## Cr3 Si1 Ta2 (space group R-3m, #166)
r2SCAN meta-GGA results
Bader volume averaged over Ta sites: 15.1 Å3
Bader volume averaged over Cr sites: 12.0 Å3
Bader volume averaged over Si sites: 15.3 Å3

## Ca3Ag2Br8 (space group C2/m)
r²SCAN+rVV10 results
Bader volume averaged over Ag sites: 22.5 Å3
Bader volume averaged over Ca sites: 13.8 Å3
Bader volume averaged over Br sites: 38.3 Å3